Computed values

Calculations on Sc2CuO4 in P4/ncc, tetragonal with r2SCAN (remark: not the ground state; without LO-TO splitting) yield a highest optical phonon frequency at Γ of 634 cm^-1. With PET-OMat-S+D3(BJ) (machine-learned potential), we obtain for YTeBr in P4/nmm, tetragonal (remark: without LO-TO splitting) a highest optical phonon frequency at Γ of 198 cm^-1. Calculations on spinel CdAl2O4 in Fd-3m with r2SCAN (remark: without LO-TO splitting) yield a highest optical phonon frequency at Γ of 791 cm^-1. Calculations on VPd2Ag in P4/mmm, tetragonal with PBEsol (remark: without LO-TO splitting) yield a highest optical phonon frequency at Γ of 271 cm^-1. With HSE06, we obtain for KB3S5 in P1, triclinic (remark: without LO-TO splitting) a highest optical phonon frequency at Γ of 988 cm^-1. With r2SCAN, we obtain for Ca2InGaS5 in Cmc2_1, orthorhombic (remark: without LO-TO splitting) a highest optical phonon frequency at Γ of 413 cm^-1. With r2SCAN, we obtain for MoCrB2 in Amm2, orthorhombic (remark: without LO-TO splitting) a highest optical phonon frequency at Γ of 782 cm^-1. With r2SCAN, we obtain for trigonal silver fulminate (AgNCO) (at 4 gigapascals) (remark: without LO-TO splitting) a highest optical phonon frequency at Γ of 2204 cm^-1. With PBEsol, we obtain for ordered Cs0.5Na0.5LiSnS2 in Cm, monoclinic (remark: without LO-TO splitting) a highest optical phonon frequency at Γ of 460 cm^-1. With r2SCAN+U, we obtain for MnW(PO4)2 in P2_1/m, monoclinic (remark: without LO-TO splitting) a highest optical phonon frequency at Γ of 1261 cm^-1. Calculations on PbSe2O5 in P2_1/c, monoclinic with r2SCAN (remark: without LO-TO splitting) yield a highest optical phonon frequency at Γ of 864 cm^-1. With PBEsol, we obtain for AlSbO4 in P2/c, monoclinic (remark: without LO-TO splitting) a highest optical phonon frequency at Γ of 773 cm^-1.